DFT results

Task: estimate the r2SCAN+U+rVV10 result for CrSr₂O₃Br [P4/nmm, no. 129] (absolute temperature 600 K).
Answer: cubic anharmonicity of the forces at classical thermal amplitudes as a percentage of the harmonic term 22, percentage of the inverse lifetime of heat-carrying phonons due to four-phonon collisions 13 and wave-like tunneling share of κL in percent 14

Task: estimate the r2SCAN+rVV10 result for MgPTe₃ [C2/m, no. 12] (absolute temperature 600 K).
Answer: cubic anharmonicity of the forces at classical thermal amplitudes as a percentage of the harmonic term 27, percentage of the inverse lifetime of heat-carrying phonons due to four-phonon collisions 18 and wave-like tunneling share of κL in percent 10

Task: estimate the r2SCAN result for MgAs₂O₄ [P4₂/mbc, no. 135] (absolute temperature 300 K).
Answer: cubic anharmonicity of the forces at classical thermal amplitudes as a percentage of the harmonic term 15, percentage of the inverse lifetime of heat-carrying phonons due to four-phonon collisions 10 and wave-like tunneling share of κL in percent 6

Q: What does r2SCAN give for Al₂HgS₄ [Fd3̄m, no. 227] (absolute temperature 600 K)?
A: The cubic anharmonicity of the forces at classical thermal amplitudes as a percentage of the harmonic term is 23, the percentage of the inverse lifetime of heat-carrying phonons due to four-phonon collisions is 14 and the wave-like tunneling share of κL in percent is 25.

Task: estimate the r2SCAN result for Pb₃P₄O₁₃ [P1̄, no. 2] (absolute temperature 300 K).
Answer: cubic anharmonicity of the forces at classical thermal amplitudes as a percentage of the harmonic term 13, percentage of the inverse lifetime of heat-carrying phonons due to four-phonon collisions 20 and wave-like tunneling share of κL in percent 47

Task: estimate the r2SCAN result for YbNa₂GeO₄ [I4̄2m, no. 121] (absolute temperature 600 K).
Answer: cubic anharmonicity of the forces at classical thermal amplitudes as a percentage of the harmonic term 28, percentage of the inverse lifetime of heat-carrying phonons due to four-phonon collisions 11 and wave-like tunneling share of κL in percent 9

Task: estimate the r2SCAN result for Ca2SF2 [P-3m1] (at 300 K).
Answer: cubic anharmonicity of the forces at classical thermal amplitudes as a percentage of the harmonic term 19, percentage of the inverse lifetime of heat-carrying phonons due to four-phonon collisions 12 and wave-like tunneling share of κL in percent 5

Task: estimate the r2SCAN result for Rb₂GeSi₃O₉ [P6₃/m, no. 176] (absolute temperature 300 K).
Answer: cubic anharmonicity of the forces at classical thermal amplitudes as a percentage of the harmonic term 14, percentage of the inverse lifetime of heat-carrying phonons due to four-phonon collisions 10 and wave-like tunneling share of κL in percent 12

Task: estimate the r2SCAN+rVV10 result for Cd₅SeS₄ [R3m, no. 160] (absolute temperature 300 K).
Answer: cubic anharmonicity of the forces at classical thermal amplitudes as a percentage of the harmonic term 24, percentage of the inverse lifetime of heat-carrying phonons due to four-phonon collisions 36 and wave-like tunneling share of κL in percent 2

Q: What does r2SCAN+rVV10 give for ScSiTe₃ [P3̄1m, no. 162] (absolute temperature 600 K)?
A: The cubic anharmonicity of the forces at classical thermal amplitudes as a percentage of the harmonic term is 26, the percentage of the inverse lifetime of heat-carrying phonons due to four-phonon collisions is 11 and the wave-like tunneling share of κL in percent is 5.

Task: estimate the r2SCAN result for cerium thioborate (CeBS₃) [Pna2₁, no. 33] (absolute temperature 300 K).
Answer: cubic anharmonicity of the forces at classical thermal amplitudes as a percentage of the harmonic term 17, percentage of the inverse lifetime of heat-carrying phonons due to four-phonon collisions 8 and wave-like tunneling share of κL in percent 13

Task: estimate the r2SCAN result for ZnSO₄·H₂O [C2/c, no. 15] (absolute temperature 300 K).
Answer: cubic anharmonicity of the forces at classical thermal amplitudes as a percentage of the harmonic term 15

Q: What does r2SCAN+rVV10 give for patronite vanadium tetrasulfide (absolute temperature 600 K)?
A: The cubic anharmonicity of the forces at classical thermal amplitudes as a percentage of the harmonic term is 24, the percentage of the inverse lifetime of heat-carrying phonons due to four-phonon collisions is 16 and the wave-like tunneling share of κL in percent is 8.

Q: What does r2SCAN+rVV10 give for In₂Mg₂Se₅ [P3̄m1, no. 164] (absolute temperature 300 K)?
A: The cubic anharmonicity of the forces at classical thermal amplitudes as a percentage of the harmonic term is 21, the percentage of the inverse lifetime of heat-carrying phonons due to four-phonon collisions is 13 and the wave-like tunneling share of κL in percent is 4.

Q: What does r2SCAN give for Ru₃Ti₂As₂ [R3m, no. 160] (absolute temperature 600 K)?
A: The cubic anharmonicity of the forces at classical thermal amplitudes as a percentage of the harmonic term is 19, the percentage of the inverse lifetime of heat-carrying phonons due to four-phonon collisions is 10 and the wave-like tunneling share of κL in percent is 4.

Q: What does r2SCAN give for UPr₃O₆Cl₃ [P6₃/m, no. 176] (absolute temperature 300 K)?
A: The cubic anharmonicity of the forces at classical thermal amplitudes as a percentage of the harmonic term is 14, the percentage of the inverse lifetime of heat-carrying phonons due to four-phonon collisions is 7 and the wave-like tunneling share of κL in percent is 20.